With r2SCAN, we obtain for La8Sn2Si (lanthanum tin silicide) [C2/m, no. 12] a net moment of 0.90 μB/formula unit.
With r2SCAN, we obtain for Mn6Pd7Ge5 (manganese palladium germanide) [Imm2, no. 44] a magnetic moment of 23.88 μB per formula unit.